When cubic TiMnFeSb in F-43m is calculated with r²SCAN, the number of electrons in occupied 3d states per Ti atom is 3.1, the occupied Ti 3d band centre relative to E_F is -2.19 eV, the number of electrons in occupied 3d states per Mn atom is 5.9, the occupied Mn 3d band centre relative to E_F is -2.84 eV, the number of electrons in occupied 3d states per Fe atom is 6.9 and the occupied Fe 3d band centre relative to E_F is -2.73 eV. We ran r²SCAN on tetragonal Y2AgAl in P4/mmm and found that its number of electrons in occupied 4d states per Y atom is 2.1, its occupied Y 4d band centre relative to E_F is -1.91 eV, its number of electrons in occupied 4d states per Ag atom is 9.7, its occupied Ag 4d band centre relative to E_F is -5.22 eV, its number of electrons in occupied 3p states per Al atom is 2.3 and its occupied Al 3p band centre relative to E_F is -1.93 eV. When Pt2Zn in I4/mmm is calculated with r²SCAN, the number of electrons in occupied 5d states per Pt atom is 9.2, the occupied Pt 5d band centre relative to E_F is -3.14 eV, the number of electrons in occupied 3d states per Zn atom is 10 and the occupied Zn 3d band centre relative to E_F is -7.28 eV. When tetragonal SrMg30CoO32 in P4/mmm is calculated with r2SCAN+U, the number of electrons in occupied 3d states per Co atom is 7.2, the occupied Co 3d band centre relative to the VBM is -2.71 eV, the number of electrons in occupied 2p states per O atom is 5.5 and the occupied O 2p band centre relative to the VBM is -3.24 eV.